Computed values

LAK predicts that tetragonal PtBaN [P4_2/mmc] has a volume of the unit cell (6 atoms) of 131.2 Å³. r2SCAN+rVV10 predicts that orthorhombic Bi2Zr3Sb [Cmcm] has a volume of the unit cell of 587.3 Å³ and a number of formula units Z of 4. PBE predicts that B1 potassium fluoride has a volume of the unit cell of 159.4 Å³, a number of atoms in the cell of 8 and a volume per atom of 19.92 Å³. PET-OMAD-S (machine-learned potential) gives zinc-blende GaP [F-43m] a volume of the unit cell (8 atoms) of 160.8 Å³. PET-OMAD-S (machine-learned potential) gives orthorhombic WTaO5 [Amm2] a volume of the unit cell of 188.2 Å³ and a number of formula units Z of 2. MACE-MPA-0 (machine-learned potential) predicts that rhombohedral BiTiCa2O6 [R3] has a volume of the unit cell (hexagonal axes, Z = 3) of 416.2 Å³. r2SCAN+rVV10 gives Cs2BaTe2 [P-3m1] a volume of the unit cell (5 atoms) of 246.0 Å³. PBE predicts that MnCrP2 [P-3m1] has a volume of the unit cell of 49.66 Å³, a number of formula units Z of 1 and a volume per atom of 12.41 Å³. MACE-MPA-0 (machine-learned potential) predicts that tetragonal STO has a volume of the unit cell of 245.0 Å³ and a number of atoms in the cell of 20. r2SCAN gives Fe4As4SbP3 [Cm] a volume of the unit cell of 351.2 Å³ and a number of atoms in the cell of 24. PET-MAD-S 1.6 (machine-learned potential) predicts that orthorhombic Ga2CaSr [Amm2] (remark: doubtful: it relaxed to a cell whose proportions differ from the given one's by over 8%) has a volume of the unit cell of 230.5 Å³ and a number of atoms in the cell of 8. PBE0 predicts that orthorhombic AlCaBO4 [Pnma] has a volume of the unit cell (Z = 4) of 283.6 Å³ and a volume per atom of 10.13 Å³. r2SCAN predicts that tetragonal Rh2IrTi3 [P4/mmm] has a volume of the unit cell of 88.57 Å³, a number of atoms in the cell of 6 and a volume per atom of 14.76 Å³. r2SCAN predicts that trigonal Al12Zr2HfC12 [P-3m1] has a volume of the unit cell of 317.5 Å³ and a number of atoms in the cell of 27. r2SCAN+rVV10 gives tetragonal PtNa2Br4 [I4/mmm] a volume of the unit cell (Z = 2) of 385.1 Å³. r2SCAN predicts that monoclinic SnLi2MgSe3Te [Cm] has a volume of the unit cell of 435.2 Å³ and a number of formula units Z of 2. SevenNet-0 (machine-learned potential) gives monoclinic Si3GeC6 [Cm] a volume of the unit cell of 193.4 Å³ and a number of formula units Z of 2. PBE predicts that Cu2SnS3 [Cc] has a volume of the unit cell (Z = 4) of 494.4 Å³. r2SCAN predicts that monoclinic Hf4Se [P2/c] has a volume of the unit cell (10 atoms) of 225.9 Å³. rev-vdW-DF2 gives tetragonal uranium tetraboride [P4/mbm] a volume of the unit cell (Z = 4) of 193.6 Å³. HSE03 gives trigonal Hf3Ti3C4 [P3m1] a volume of the unit cell of 138.5 Å³ and a number of atoms in the cell of 10. SevenNet-0+D3(BJ) (machine-learned potential) gives triclinic CdZnMg10O12 [P-1] a volume of the unit cell of 233.5 Å³ and a number of atoms in the cell of 24. PBEsol predicts that tetragonal TiNb2CN2 [I4/mmm] has a volume of the unit cell of 124.5 Å³ and a number of atoms in the cell of 12. r2SCAN gives tetragonal Ga5CoLu [P4/mmm] a volume of the unit cell (7 atoms) of 114.5 Å³.